DFT results

monoclinic potassium gold cadmium sulfide (KAuCdS2) (space group #13), (010)-oriented surface, 21.4 Å thick layer; SCAN+rVV10; surface ionization energy 5.06 eV
hexagonal W3Te2Se4 (space group #187); HSE06 + spin-orbit coupling; undoped Seebeck coefficient (a, 600 K) -278 μV/K; undoped Seebeck coefficient (a, 900 K) -259 μV/K
Zn5Al2S8 (space group I-4m2), at 600 K; r2SCAN; lattice thermal conductivity (a) 5.1 W/(m K); lattice thermal conductivity (b) 5.1 W/(m K); lattice thermal conductivity (c) 5.6 W/(m K)
monoclinic tantalum aluminum germanide (TaAlGe) (space group #15); r2SCAN; states at the Fermi level 0.30 per eV per atom